First-principles data

GeSiON2 [#4]; DFT (r2SCAN); molar heat capacity at constant volume at 50 K: 6.5 J/(mol K); molar heat capacity at constant volume at 100 K: 24.5 J/(mol K); molar heat capacity at constant volume at 200 K: 54.5 J/(mol K); molar heat capacity at constant volume at 298 K: 75.5 J/(mol K); molar heat capacity at constant volume at 600 K: 106.0 J/(mol K); molar heat capacity at constant volume at 1000 K: 117.0 J/(mol K)
LuAuAl [#189]; DFT (r2SCAN); energy above hull (E_hull): 0.0 meV per atom; cohesive energy: 4.63 eV atom⁻¹; DOS at E_F: 0.48 per eV per atom; γ_band: 3.42 mJ/(mol K²); ρ: 11.15 g/cm³; formation energy per atom including spin-orbit coupling: -0.891 eV atom⁻¹
Sr2MgPt [#63]; DFT (r2SCAN); energy above hull (E_hull): 92 meV per atom; cohesive energy: 3.26 eV atom⁻¹; DOS at E_F: 0.67 per eV per atom; γ_band: 6.32 mJ/(mol K²); ρ: 5.22 g/cm³; formation energy per atom including spin-orbit coupling: -0.492 eV atom⁻¹
MnFeAl [P4/nmm]; r2SCAN+DMFT at 600 K with a fixed double counting; magnetic-ion share of the DMFT DOS at the gap edge where that share is smaller (0 if gapless or if a wide band sets the gap): 0.00 %; electronic heat capacity coefficient by DMFT: 37.14 mJ/(mol K²)
ZrTi2Co3 [#123]; DFT (r2SCAN); energy above hull (E_hull): 24 meV per atom; cohesive energy: 5.23 eV atom⁻¹; DOS at E_F: 0.54 per eV per atom; γ_band: 7.68 mJ/(mol K²); ρ: 7.02 g/cm³
Ga3AlN4 [#6]; r2SCAN, quasi-harmonic to first order, at constant pressure, with the electrons' part, if any; r2SCAN isobaric heat capacity at 300 K: 136.0 J/(mol K)
Zr3Ir5 [Cmmm]; DFT (r2SCAN); energy above hull (E_hull): 37 meV per atom; cohesive energy: 7.44 eV atom⁻¹; DOS at E_F: 0.42 per eV per atom; γ_band: 8.00 mJ/(mol K²); ρ: 15.38 g/cm³; formation energy per atom including spin-orbit coupling: -0.837 eV atom⁻¹
Ba2CaTe2 [P4/mbm]; r2SCAN+rVV10; energy above hull (E_hull): 71 meV per atom; cohesive energy: 3.95 eV atom⁻¹; DOS at E_F: 0.14 per eV per atom; γ_band: 1.70 mJ/(mol K²); ρ: 4.96 g/cm³; formation energy per atom including spin-orbit coupling: -1.614 eV atom⁻¹
a-Fe0.55B0.2Co0.2Ta0.05; DFT (r2SCAN) (remark: a learned potential made the glass); phonon entropy at 300 K: 3.03 k_B per atom; ZPE: 48.3 meV per atom
SrScSb [#129]; r2SCAN+rVV10; energy above hull (E_hull): 60 meV per atom; cohesive energy: 3.94 eV atom⁻¹; DOS at E_F: 0.62 per eV per atom; γ_band: 4.38 mJ/(mol K²); ρ: 4.72 g/cm³; formation energy per atom including spin-orbit coupling: -0.958 eV atom⁻¹
Ag5Ga3 [#71]; DFT (r2SCAN); energy above hull (E_hull): 60 meV per atom; cohesive energy: 2.81 eV atom⁻¹; DOS at E_F: 0.21 per eV per atom; γ_band: 4.08 mJ/(mol K²); ρ: 9.06 g/cm³
ScRhCu2 [#143]; PET-MAD, harmonic, on a structure that the potential relaxed and DFT didn't; upper edge divided by lower edge of the lowest-frequency gap in the phonon spectrum computed with a machine-learning force field (1 without a gap): 1; zero-point vibrational energy (ZPVE) from a machine-learning interatomic potential: 31.4 meV per atom; vibrational entropy at 298 K by a learned potential: 129.6 J/(mol K)
VSi3C4 [#8]; PBEsol+DMFT; electronic specific-heat coefficient γ: 16.968 mJ/(mol K²)
PrIn2Cl5 [#62]; r2SCAN+rVV10; molar heat capacity at constant volume at 50 K: 99.2 J/(mol K); molar heat capacity at constant volume at 100 K: 155.2 J/(mol K); molar heat capacity at constant volume at 200 K: 185.6 J/(mol K); molar heat capacity at constant volume at 298 K: 192.8 J/(mol K); molar heat capacity at constant volume at 600 K: 197.6 J/(mol K); molar heat capacity at constant volume at 1000 K: 199.2 J/(mol K)
Sr2Ag5Ga3 [P-4m2]; DFT (r2SCAN); energy above hull (E_hull): 35 meV per atom; cohesive energy: 2.94 eV atom⁻¹; DOS at E_F: 0.27 per eV per atom; γ_band: 6.4 mJ/(mol K²); ρ: 6.93 g/cm³
tetraindium triselenide (In4Se3) [#58]; r2SCAN+rVV10; 50 K vibrational entropy: 65.1 J/(mol K); 100 K vibrational entropy: 145.6 J/(mol K); 200 K vibrational entropy: 252.0 J/(mol K); 298 K vibrational entropy: 318.5 J/(mol K); 600 K vibrational entropy: 438.9 J/(mol K); 1000 K vibrational entropy: 527.8 J/(mol K)